Simulation summary

Calculations on Na2HgF6 (Fm-3m) with PET-MAD-S 1.6 (machine-learned potential) yield a lowest ω_opt(Γ) (< 0 if imaginary) of -121.3 1/cm.
Calculations on Ti2TaMo3 (Cmmm) (+2% uniaxial strain along [100], other dimensions held) with PBEsol yield a lowest ω_opt(Γ) (< 0 if imaginary) of 119.0 1/cm.
Calculations on Zr2S (P-3m1) with r2SCAN yield a lowest ω_opt(Γ) (< 0 if imaginary) of 125.2 1/cm.
Calculations on NaLuPo2 (R-3m) (+2.4% strain applied along the [11-20] axis) with r2SCAN yield a lowest ω_opt(Γ) (< 0 if imaginary) of 67.87 1/cm, a relative permittivity ε_r (electronic contribution, averaged over directions) of 7.686 and a n_∞ (orientational average) of 2.772.
Calculations on TiNBr (R-3m) (-3% strain applied along the [11-20] axis) with MACE-MPA-0+D3(BJ) (machine-learned potential) yield a lowest ω_opt(Γ) (< 0 if imaginary) of 65.82 1/cm.
With SevenNet-0 (machine-learned potential), we obtain for GaSiO3 (P-31m) a lowest ω_opt(Γ) (< 0 if imaginary) of 108.5 1/cm.
With r2SCAN, we obtain for Zr2Ni2AlSb (I-42d) a lowest ω_opt(Γ) (< 0 if imaginary) of 105.0 1/cm.
With SevenNet-l3i5 (machine-learned potential), we obtain for Pb5SnS4Se2 (P-3m1) (+1.2% biaxial strain parallel to (11-20)) a lowest ω_opt(Γ) (< 0 if imaginary) of -56.94 1/cm.
With LDA, we obtain for Al4PAsSb2 (P-4m2) a lowest ω_opt(Γ) (< 0 if imaginary) of 58.97 1/cm.
Calculations on Ag2ZnSiS3Se (Cm) with HSE06 yield a lowest ω_opt(Γ) (< 0 if imaginary) of 48.95 1/cm.
Calculations on CdSbO2F (P21/m) (+1% biaxial strain parallel to (100)) with HSE06+D3(BJ) yield a lowest ω_opt(Γ) (< 0 if imaginary) of -25.47 1/cm.
With PBEsol, we obtain for Sc3NiAl5 (P-62m) a lowest ω_opt(Γ) (< 0 if imaginary) of 159.1 1/cm, a phonon-limited basal-plane resistivity at 300 K of 19.61 μΩ·cm, a phonon-limited resistivity along the c axis at 300 K of 23.67 μΩ·cm, a dimensionless electron–phonon coupling λ_el-ph of 0.178 and an electron mean free path λ (300 K) of 11.08 nm.